First-principles data

## Ca1 F5 Sr1 [P4/mmm]
r²SCAN results
colour parameter L*: 43
a* coordinate in CIELAB color space: 3
CIE b*: 56
chroma C*: 56

## Li3Hg2Tl [P4/mmm]
r²SCAN results
colour parameter L*: 89
a* coordinate in CIELAB color space: 4
CIE b*: -3
chroma C*: 5

## Ca2 Ni2 Zn1 [Immm]
r²SCAN results
colour parameter L*: 77
a* coordinate in CIELAB color space: 2
CIE b*: -2
chroma C*: 3

## TiTa3Mo2 [P4/mmm]
r²SCAN results
colour parameter L*: 78
a* coordinate in CIELAB color space: 2
CIE b*: 3
chroma C*: 4

## Al1 Ge1 Ta1 [F222]
r²SCAN results
colour parameter L*: 75
a* coordinate in CIELAB color space: 1
CIE b*: 6
chroma C*: 6

## Pd3 Zr2 [Cmcm]
r²SCAN results
colour parameter L*: 68
a* coordinate in CIELAB color space: 5
CIE b*: -1
chroma C*: 5

## Al2 B2 Ru3 [Cmmm]
r²SCAN results
colour parameter L*: 73
a* coordinate in CIELAB color space: 0.00
CIE b*: 5
chroma C*: 5

## P1 Sc4 Se3 [I4/mmm]
r²SCAN results
colour parameter L*: 46
a* coordinate in CIELAB color space: 18
CIE b*: -12
chroma C*: 22

## Ca1 Mg1 Pt2 [Pmmm]
r²SCAN results
colour parameter L*: 86
a* coordinate in CIELAB color space: 0.00
CIE b*: 6
chroma C*: 6

## Ti5WGa4 [P4/mmm]
r²SCAN results
colour parameter L*: 78
a* coordinate in CIELAB color space: 1
CIE b*: 2
chroma C*: 2

## Mg2 Mo1 Rh3 [P4/mmm]
r²SCAN results
colour parameter L*: 82
a* coordinate in CIELAB color space: 2
CIE b*: 4
chroma C*: 5

## Ti4Co5Ga [P4/mmm]
r²SCAN results
colour parameter L*: 76
a* coordinate in CIELAB color space: 0.00
CIE b*: -3
chroma C*: 3

## Ga4 La2 Ni3 Pd1 [P4̄m2]
r²SCAN results
colour parameter L*: 79
a* coordinate in CIELAB color space: 2
CIE b*: 6
chroma C*: 6

## Sc4Pt3Cu [Pm]
r²SCAN results
colour parameter L*: 74
a* coordinate in CIELAB color space: -1
CIE b*: 2
chroma C*: 2

## Ca1 Mg8 Rh4 [I4/mmm]
r²SCAN results
colour parameter L*: 79
a* coordinate in CIELAB color space: -1
CIE b*: 8
chroma C*: 8

## Cu1 Sr1 Zn6 [P4/mmm]
r²SCAN results
colour parameter L*: 91
a* coordinate in CIELAB color space: 2
CIE b*: 1
chroma C*: 2

## Cu2 Ga2 Ni2 Pt1 [C2/m]
r²SCAN results
colour parameter L*: 81
a* coordinate in CIELAB color space: -1
CIE b*: 5
chroma C*: 5

## Mo12 Ni1 Si3 [Pmmm]
r²SCAN results
colour parameter L*: 82
a* coordinate in CIELAB color space: 0.00
CIE b*: 1
chroma C*: 1